Calculated properties

1. La6YAg5 (space group Cmmm, orthorhombic): DFT (r2SCAN) Fermi-level density of states 0.78 per eV per atom
2. TiFeCo2 (space group P4/mmm, tetragonal): r2SCAN+SOC m_L(Co) with spins along the c direction 0.049 μ_B, orbital magnetic moment of cobalt with spins along the a axis 0.048 μ_B
3. HfFeZn11 (space group C2/m, monoclinic): DFT (r2SCAN) net spin moment 0.00 Bohr magnetons per atom
4. ordered Ta0.5Nb0.5S2 (space group R3m, rhombohedral): SCAN+rVV10 heat of formation -1.20 eV/atom
5. Ca2CrO4 (space group Pbca): r2SCAN+U largest atomic magnetic moment 1.60 μ_B, magnetisation μ_0M 0.00 T, energy advantage of parallel spin alignment over the best alternative arrangement -13 meV per magnetic atom
6. GaAl2CrS6 (space group C2/c, monoclinic), absolute temperature 300 K: DFT (r2SCAN) median mean free path (MFP) of heat-conducting phonons 81 nm, median phonon group velocity (heat-carrying modes) 3.8 km s⁻¹, median phonon lifetime (heat-carrying modes) 20 ps
7. Nb2Pd8In (space group C2/m, monoclinic): DFT (r2SCAN) closest Nb–Pd contact distance 2.66 Å, closest Pd–In contact distance 2.79 Å
8. VCo9Al2 (space group P4/mmm, tetragonal): DFT (r2SCAN) volumetric mass density 7.75 g cm⁻³